First-principles data

Q: What does r²SCANh give for O12Sc2W3 [Pbcn]?
A: The static ε_r is 7.2.

Task: estimate the r²SCAN and r²SCAN+rVV10 result for Cu2GaAlTe4 [I-4].
Answer: static ε_r 11.6

Q: What does GGA-PBEsol give for AsBeNa [P6_3/mmc] ((10-10) in-plane biaxial strain of +2%) (remark: doubtful)?
A: The static ε_r is 12.8.

Q: What does r²SCAN give for delafossite CuInO2 [R-3m]?
A: The static ε_r is 8.2.

Task: estimate the r²SCAN result for Ruddlesden-Popper Ba2O4Zr [I4/mmm].
Answer: static ε_r 35.6

Q: What does r²SCAN give for ordered NaSn0.5Ge0.5Cl3 [R3]?
A: The static ε_r is 5.3.

Task: estimate the r²SCAN result for zircon-type DyO4V.
Answer: static ε_r 11.0

Q: What does r²SCAN+U and HSE06 give for GaNiO3 [P-1]?
A: The static ε_r is 12.9.